Simulation summary

Calculations on HgSiF6 (P4/mmm) with PBE+D3(BJ) yield a volume of the conventional unit cell of 151.5 Å³ and a number of formula units Z of 1.
With GGA-PBEsol, we obtain for CuYP (No. 187) a conventional cell volume (3 atoms) of 51.11 Å³ and a volume per atom of 17.04 Å³.
Calculations on ZrIrSb (F-43m) with r²SCAN+D4 yield a cell volume V (Z = 4) of 251.8 Å³.
Calculations on SnOS (No. 129) with r²SCAN+rVV10 yield a unit-cell volume (6 atoms) of 94.51 Å³.